DFT results

When a LaN₀.₃₉O₀.₉₁/GaN gate stack is calculated with r²SCAN with hybrid band edges (remark: a learned potential made the glass), the hole tunneling barrier is -0.686 eV.
We ran r²SCAN with hybrid band edges on a ScTbO₃/Si(100) gate stack (remark: a learned potential made the glass; this method failed its lab check; 4f levels left out) and found that its hole tunneling barrier is 2.91 eV and its IPE barrier Φ_e is 2.76 eV.
When the HfO₂–Fe₃Ni interface is calculated with r²SCAN with HSE06 band edges (remark: a learned potential made the glass; doubtful), the Schottky barrier to the valence band is 3.692 eV.
We ran r²SCAN with hybrid band edges on a Zr₀.₆Nb₀.₄O₂.₂/4H-SiC gate stack (remark: a learned potential made the glass) and found that its hole tunneling barrier is 2.18 eV.
We ran r²SCAN with hybrid band edges on amorphous P0.6Sc0.4O2.1 on GaN (remark: a learned potential made the glass) and found that its hole tunneling barrier is 1.424 eV.
We ran r²SCAN with hybrid band edges on amorphous Ta0.7La0.3O2.2 on 4H-SiC (remark: a learned potential made the glass) and found that its hole tunneling barrier is 2.091 eV.
When the HfO₂–LaRe interface is calculated with r²SCAN with HSE06 band edges (remark: a learned potential made the glass; doubtful), the Schottky barrier to the valence band is 4.51 eV.
We ran r²SCAN with HSE06 band edges on Zr3Mo on amorphous HfSiO4 (remark: a learned potential made the glass; doubtful) and found that its Schottky barrier to the valence band is 4.837 eV.
When the ZrO₂–Pd₃Cu interface is calculated with r²SCAN with HSE06 band edges (remark: a learned potential made the glass; doubtful), the Schottky barrier to the valence band is 3.10 eV.
We ran r²SCAN with HSE06 band edges on largely disordered Y3Rh on amorphous HfO2 with 2 O/nm² between them (remark: a learned potential made the glass; doubtful) and found that its Schottky barrier to the valence band is 4.617 eV.
When Ni3Zr on amorphous ZrO2 is calculated with r²SCAN with HSE06 band edges (remark: a learned potential made the glass; doubtful), the Schottky barrier to the valence band is 3.914 eV.
When crystalline RuTa on amorphous HfO2 with 4.5 O/nm² between them is calculated with r²SCAN with HSE06 band edges (remark: a learned potential made the glass; doubtful), the Schottky barrier to the valence band is 3.514 eV.
We ran r²SCAN with hybrid band edges on amorphous Y0.7B0.3O1.5 on 4H-SiC (remark: a learned potential made the glass) and found that its hole tunneling barrier is 2.552 eV.
We ran r²SCAN with hybrid band edges on an Al₀.₆Sm₀.₄O₁.₅/GaN gate stack (remark: a learned potential made the glass; 4f levels left out) and found that its hole tunneling barrier is 1.033 eV.
When the ZrO₂–PtSc interface is calculated with r²SCAN with HSE06 band edges (remark: a learned potential made the glass; doubtful), the Schottky barrier to the valence band is 4.233 eV.
We ran r²SCAN with HSE06 band edges on the SiO₂–Tl₃Rh interface (remark: a learned potential made the glass; doubtful) and found that its Schottky barrier to the valence band is 5.308 eV.